First-principles data

Task: estimate the r2SCAN+rVV10 result for C12H8F2N2 in P21/c.
Answer: carbon 2p occupation number per atom 2.7, normalized first moment of the occupied C 2p projected density of states about the VBM -5.05 eV, hydrogen 1s occupation number per atom 0.7, normalized first moment of the occupied H 1s projected density of states about the VBM -6.09 eV, nitrogen 2p occupation number per atom 3.2 and normalized first moment of the occupied N 2p projected density of states about the VBM -4.12 eV

Task: estimate the r2SCAN result for AuPt2Mn in P4/mmm.
Answer: PDOS(EF) of manganese 3d orbitals per eV per atom of Mn 0.16, PDOS(EF) of platinum 5d orbitals per eV per atom of Pt 0.44 and PDOS(EF) of gold 5d orbitals per eV per atom of Au 0.17